Computed values

| Compound | Symmetry | Theory | Result |
|---|---|---|---|
| Tl3PuBr6 | P21/c | r²SCAN+U | energy above the convex hull 22 meV atom⁻¹; density 5.97 g cm⁻³ |
| Rb2Sn2BiAs | P3m1 | r²SCAN+rVV10 | energy above the convex hull 24 meV atom⁻¹; cohesive energy 2.76 eV atom⁻¹; density 5.25 g cm⁻³; energy of formation including the spin-orbit interaction -0.391 eV atom⁻¹ |
| K4AuICl2 | P2/m | r²SCAN+rVV10 | energy above the convex hull 51 meV atom⁻¹; cohesive energy 3.03 eV atom⁻¹; density 3.30 g cm⁻³; energy of formation including the spin-orbit interaction -1.563 eV atom⁻¹ |
| CsBiBr4 | P21/c | r²SCAN+rVV10 | energy above the convex hull 44 meV atom⁻¹; cohesive energy 2.79 eV atom⁻¹; density 4.76 g cm⁻³; energy of formation including the spin-orbit interaction -1.189 eV atom⁻¹ |
| orthorhombic PbSr₂BaBr₈ | Pmmm, no. 47 | r²SCAN+rVV10 | energy above the convex hull 33 meV atom⁻¹; cohesive energy 3.84 eV atom⁻¹; density 4.71 g cm⁻³; energy of formation including the spin-orbit interaction -2.055 eV atom⁻¹ |
| Cs2LiUCl6 | Fm-3m | r²SCAN+U | energy above the convex hull 0.0 meV atom⁻¹; density 3.93 g cm⁻³ |
| orthorhombic BiCdSr₂As | Cmc2₁, no. 36 | r²SCAN+rVV10 | energy above the convex hull 12 meV atom⁻¹; cohesive energy 3.17 eV atom⁻¹; density 6.09 g cm⁻³; energy of formation including the spin-orbit interaction -0.998 eV atom⁻¹ |
| monoclinic W₂LaRbO₈ | C2/m, no. 12 | r²SCAN | energy above the convex hull 0.0 meV atom⁻¹; cohesive energy 6.38 eV atom⁻¹; density 6.77 g cm⁻³; energy of formation including the spin-orbit interaction -2.755 eV atom⁻¹ |
| CsBeSbTe3 | P21/m | r²SCAN+rVV10 | energy above the convex hull 37 meV atom⁻¹; cohesive energy 3.04 eV atom⁻¹; density 4.96 g cm⁻³; energy of formation including the spin-orbit interaction -0.535 eV atom⁻¹ |
| monoclinic IrF₄ | P2₁/c, no. 14 | r²SCAN+rVV10 | energy above the convex hull 32 meV atom⁻¹; cohesive energy 3.79 eV atom⁻¹; density 7.42 g cm⁻³; energy of formation including the spin-orbit interaction -1.592 eV atom⁻¹; binding energy per atom relative to free atoms (SOC included) 3.67 eV atom⁻¹ |
| monoclinic HfCrTlSe₄ | P2/m, no. 10 | r²SCAN+rVV10 | energy above the convex hull 17 meV atom⁻¹; cohesive energy 4.43 eV atom⁻¹; density 6.57 g cm⁻³; energy of formation including the spin-orbit interaction -1.040 eV atom⁻¹ |
| monoclinic HgPb₂S₃ | C2/m, no. 12 | r²SCAN+rVV10 | energy above the convex hull 50 meV atom⁻¹; cohesive energy 3.17 eV atom⁻¹; density 7.84 g cm⁻³; energy of formation including the spin-orbit interaction -0.400 eV atom⁻¹ |